Cl8Na2OsSr (P2/m)
functional: r2SCAN+rVV10
cell volume: 314.0 Å³
number of atoms in the cell: 12
volume per atom: 26.17 Å³

Cd2HgS5Zn2 (Cm)
functional: Stillinger-Weber (force field)
unit-cell volume (20 atoms): 455.3 Å³

rutile MgF2 (P42/mnm)
functional: optB88-vdW
cell volume: 67.59 Å³
number of atoms in the cell: 6

HgIn4SeTe2 (P2/m)
functional: HSEsol
cell volume: 216.3 Å³
number of atoms in the cell: 8

Ba2NiThO6 (Fm-3m)
functional: r2SCAN+U
cell volume (Z = 4): 575.6 Å³

Nb6S8Zr (P-6m2)
functional: DFT-r2SCAN
cell volume V (Z = 1): 253.1 Å³

AlMnV (I4mm)
functional: MACE-MPA-0 (machine-learned potential)
unit-cell volume (Z = 2): 77.25 Å³

O2PbSeZr (P4/mmm)
functional: DFT-PBEsol
volume of the unit cell (Z = 1): 92.91 Å³

CaCoSi4O10 (P4/ncc)
functional: r2SCAN+U
cell volume V: 823.0 Å³
number of formula units Z: 4

Au2Ni (I4/mmm)
functional: AM05
volume of the unit cell (6 atoms): 88.14 Å³

Chevrel phase Mo6NaS8
functional: DFT-r2SCAN
volume of the conventional unit cell (hexagonal axes): 835.2 Å³
number of formula units Z: 3
volume per atom: 18.56 Å³

HfO4Sn (I41/amd)
functional: DFT-r2SCAN
cell volume V: 309.8 Å³
number of formula units Z: 4
volume per atom: 12.91 Å³

kesterite CdCu2GeS4 (I-4)
functional: DFT-r2SCAN
unit cell volume (Z = 2): 317.6 Å³
volume per atom: 19.85 Å³

I6PdRb2 (Fm-3m)
functional: WC
unit cell volume (Z = 4): 1341 Å³

Bi2O3 (Fd-3m)
functional: rev-vdW-DF2
conventional cell volume (80 atoms): 1424 Å³

Lu2Ga (I4/mmm)
functional: DFT-HSE06
unit-cell volume (Z = 2): 147.6 Å³